First-principles data

La5CoSi2 in Pbam was studied in r²SCAN, where its ε_2 at 3 eV excluding the intraband (Drude) term equals 13 and its ε_2 at 5 eV excluding the intraband (Drude) term equals 7.6.